First-principles data

We ran r2SCAN on Co5 Pt4 in I4/mmm and found that its magnetic moment is 11.43 μB per formula unit.
We ran PBE on Hf1 Ni2 Te2 in P-3m1 and found that its total magnetic moment is 0.00 μB/formula unit.
When Cs2Te2 in Pbam is calculated with r2SCAN+rVV10, the magnetic moment is 0.00 μB per formula unit.
We ran PBE+U on Li4Eu4GaSn3 in P63mc (remark: another spin order may be lower) and found that its magnetic moment is 29.8 μB/formula unit.
We ran r2SCAN on B4 Fe2 Nb3 Ta1 in Amm2 and found that its net magnetic moment is 0.00 μB/formula unit.
We ran PBEsol on Al1 Co7 Fe1 Ta3 in P3m1 (remark: another spin order may be lower) and found that its net moment per formula unit is 2.67 μB.
We ran r2SCAN on Ag1 Cd3 La3 Sn2 in P-62m and found that its magnetic moment is 0.00 μB/formula unit.
We ran r2SCAN on Gd1 O6 Sc3 in Pc and found that its magnetic moment is 0.00 μB/formula unit.